Calculated properties

[HSE06] paratellurite (tellurium dioxide), Sb at the Te position: emission linewidth at 300 K for electron capture by the 0 charge state = 0.67 eV
[PBEsol] W-Ru-Rh-Al compound W4RuRhAl6 [P-3m1]: calculated band gap = 0.00 eV
[r²SCAN] bismuth palladium oxide (Bi2PdO4) [P4/ncc]: ab-plane effective electron mass = 0.69 m0, m_e* along c = 0.67 m0
[HSE06+SOC] In7RhGeO8 [F-43m], mobile electrons: 600 K Seebeck coefficient when doped to 1e+18 carriers per cubic centimeter = -383 μV/K, 600 K Seebeck coefficient when doped to 1e+19 carriers per cubic centimeter = -196 μV/K, 600 K Seebeck coefficient when doped to 1e+20 carriers per cubic centimeter = -64 μV/K
[r²SCAN] barium lanthanum zirconium nitride (BaLaZrN3) [P21/m], T = 600 K: 50% thermal conductivity accumulation frequency at 100 nm grain size = 68 cm^-1, 90% thermal conductivity accumulation frequency at 100 nm grain size = 339 cm^-1
[r²SCAN] KNaPbHgCl6 [R3]: hole effective mass (harmonic mean over directions) = 1.020 m0, largest normal-mode wavenumber at the simulation cell's Brillouin-zone center = 244.6 cm^-1, mixing enthalpy with respect to R3 K2PbHgCl6 and R3 Na2PbHgCl6 = 6.031 meV atom⁻¹
[r²SCAN+rVV10 and r²SCAN] dicesium trisulfide (Cs2S3) [Cmc21]: maximum longitudinal piezoelectric coefficient e_33* = 0.09 C/m2, largest longitudinal piezoelectric modulus d = 7.9 pC/N, maximum shear piezoelectric charge constant = 15.9 pC/N, magnitude of d_h = 0.8 pC/N, longitudinal piezoelectric g constant maximised over direction = 142 mV m/N, (k_t²)_max = 0.7 %
[r²SCAN] Sr4Mn3Ge3O15 [P63/m]: saturation magnetization = 0.38 T, electron spin polarisation at ε_F = 100 %
[r²SCAN] CaLaMgNbO6 [Cm] (remark: without LO-TO splitting): highest-frequency Γ mode without LO–TO splitting = 775 cm^-1
[r²SCAN] ruthenium (Ru): absorption cross section per particle volume (C_abs/V) for a small sphere immersed in water, 400 to 700 nm = 5.2 μm²/μm³, absorption cross section per particle volume (C_abs/V) for a small sphere immersed in water, 700 to 1350 nm = 3.0 μm²/μm³
[r²SCAN] Ba4AuN [Cmcm]: ε_1 at 633 nm = 1.7, imaginary part of the relative permittivity at 633 nm = 4.0
[r²SCAN] Na5NdW4O16 [I41/a]: 16 component of the elastic stiffness tensor in Voigt notation = -5.8 GPa
[HSE06] copper tantalum tungsten oxide (CuTaWO6) [P-421m]: magnetic moment = 0.00 Bohr magnetons per atom
[r²SCAN] scandium niobium oxide (Sc11Nb3O24) [P1]: ρ_calc = 4.45 g/cm3, signed distance to the hull of all other phases (positive above) = 8 meV atom⁻¹, E_coh = 7.08 eV per atom
[PBE0] IGZO (InGaZnO4) [P2/m], Mg at the Zn position neighboring a vacant In site, ordered arrangement of the alloy atoms (remark: Mg_Zn–v_In(-3) can rearrange into a lower defect; Mg_Zn–v_In can rearrange into a lower defect): pairing energy (Mg_Zn^× + Va_In′′′ ⇌ (Mg_Zn-Va_In)′′′, positive if bound) = -0.04 eV
[SevenNet-l3i5 (machine-learned potential)] gold indium antimonide (Au3InSb2) [I4/mmm], strained +3.6% in shear between [100] and [001]: total energy per atom referenced to zero strain = 0.571 meV atom⁻¹, τ = 0.213 GPa